According to r²SCAN+U, Li3VCl6 (C2) has a m(V) of 1.76 Bohr magnetons. According to r²SCAN, the cobalt silicide Co$_{3}$Si (P6$_{3}$/mmc, hexagonal) has a m(Co) of 1.43 Bohr magnetons and a m(Si) of -0.08 Bohr magnetons. According to r²SCAN, YMn9Fe3 (C2/m) has a m(Y) of -0.06 Bohr magnetons. At the r²SCAN level, Ba12V4O19 (C2/m) shows a m(V) of 0.85 Bohr magnetons. At the r²SCAN level, AtEuHO (Pnma, orthorhombic) shows a m(Eu) of 6.74 Bohr magnetons. At the r²SCAN+rVV10 level, MnSbTe$_{4}$ (C2/m, monoclinic) shows a m(Mn) of 3.72 Bohr magnetons. According to r²SCAN, the yttrium scandium magnesium nitride YSc$_{2}$MgN (P4/mmm, tetragonal) has a m(Sc) of 0.05 Bohr magnetons and a m(Mg) of 0.04 Bohr magnetons. According to r²SCAN, the protactinium uranium sulfide PaU$_{3}$S$_{4}$ (R$\bar{3}$m, rhombohedral) has a m(Pa) of 0.65 Bohr magnetons and a m(U) of 2.22 Bohr magnetons. At the r²SCAN level, Sc3CuN (Pm-3m) shows a m(Sc) of 0.14 Bohr magnetons, a m(Cu) of 0.10 Bohr magnetons and a m(N) of -0.03 Bohr magnetons. At the r²SCAN+rVV10 level, rhombohedral RbLi2PuCl6 (R-3) shows a m(Pu) of 4.70 Bohr magnetons. At the r²SCAN+U level, cubic KHg2UCl6 (Fm-3m) shows a m(U) of 1.12 Bohr magnetons and a m(Cl) of -0.04 Bohr magnetons. According to r²SCAN, the magnesium nickel silicide MgNi$_{3}$Si$_{2}$ (P6/mmm, hexagonal) has a m(Ni) of 0.08 Bohr magnetons. According to r²SCAN, the cesium bismuth copper fluoride Cs$_{2}$BiCu$_{3}$F$_{12}$ (R$\bar{3}$m, rhombohedral) has a m(Cu) of 0.96 Bohr magnetons. According to r²SCAN, YRu2 (Fd-3m) has a m(Y) of -0.05 Bohr magnetons and a m(Ru) of 0.20 Bohr magnetons. At the r²SCAN+U+rVV10 level, the cobalt manganese oxide CoMn$_{5}$O$_{12}$ (C2/m, monoclinic) shows a m(Co) of 1.19 Bohr magnetons. At the r²SCAN level, the nickel palladium antimonide NiPd$_{6}$Sb (C2/m, monoclinic) shows a m(Ni) of 1.21 Bohr magnetons. At the r²SCAN level, YCoP (P63/mmc) shows a m(Co) of 0.70 Bohr magnetons. At the r²SCAN level, FeIr8 (I4/mmm) shows a m(Fe) of 3.07 Bohr magnetons. According to r²SCAN+rVV10, GeKPuS$_{3}$ (P2$_{1}$/m, monoclinic) has a m(Pu) of 4.70 Bohr magnetons. At the r²SCAN+rVV10 level, the manganese chromium sulfide MnCrS$_{4}$ (P2/m, monoclinic) shows a m(Mn) of 3.04 Bohr magnetons and a m(Cr) of 2.49 Bohr magnetons. At the r²SCAN+U level, CeCm(PO$_{4}$)$_{2}$ (I$\bar{4}$m2, tetragonal) shows a m(Ce) of -0.95 Bohr magnetons and a Cm magnetic moment of 6.50 Bohr magnetons. At the r²SCAN+U level, CeFrO$_{8}$S$_{2}$ (P$\bar{3}$, trigonal) shows a m(Ce) of 0.95 Bohr magnetons. At the r²SCAN level, the lithium neptunium vanadium selenide Li$_{4}$Np$_{3}$VSe$_{8}$ (R$\bar{3}$m, rhombohedral) shows a m(Np) of 3.55 Bohr magnetons and a m(V) of 2.50 Bohr magnetons. According to r²SCAN, Y$_{3}$ZrFe$_{8}$ intermetallic (R3m, rhombohedral) has a m(Zr) of -1.01 Bohr magnetons.